Computed values

Cd₂HgS₂Se in Imm2
functional: r2SCAN
conventional cell volume: 321.5 Å³
number of formula units Z: 2

rock-salt CsBr in Fm-3m
functional: PBEsol
unit cell volume (Z = 4): 373.3 Å³

ordered Mg₁.₅Zn₁.₅P₂ in P4̄3m
functional: PET-OMat-S (machine-learned potential)
unit cell volume: 200.3 Å³
number of atoms in the cell: 10

In₄AlP₃As₂ in R3m
functional: PBEsol
cell volume V (hexagonal axes, 30 atoms): 761.8 Å³